First-principles data

| Compound | Space group | Theory | Hole mass (harmonic mean over directions) [m_e] | Shear modulus (Hill average) [GPa] | Young's modulus (Hill average) [GPa] | Highest zone-centre vibration of the computed cell [cm⁻¹] | Energy of mixing from AlBP2 and AlBAs2 in the Pmn21 structure [meV/atom] | Poisson's ratio (Hill average) |
|---|---|---|---|---|---|---|---|---|
| monoclinic Al2AsB2P3 | Pm | GGA-PBEsol | 0.432 | 70.83 | 174.1 | 697.5 | -13.75 | 0.229 |